Compound; Symmetry; Theory; Energy above the ground-state hull [meV per atom]; Atomization energy per atom [eV/atom]; N(EF) [per eV per atom]; γ_band [mJ/(mol K²)]; Calculated density [g/cm³]; Heat of formation with spin-orbit effects included [eV/atom]
Hf3 Ni2 Sc1; Pmc21; DFT-r2SCAN; 5; 5.75; 0.50; 7.02; 10.59; -0.351
C4 Nb1 Ta3; Cmmm; DFT-r2SCAN; 9; 8.27; 0.31; 5.76; 12.74; -0.672
In2 Pt9 Sb1; P4/mmm; DFT-r2SCAN; 16; 5.24; 0.48; 13.6; 17.9; -0.338
Re2 U1; Cmcm; DFT-r2SCAN; 0.0; 6.88; 1.18; 8.34; 18.56; -0.077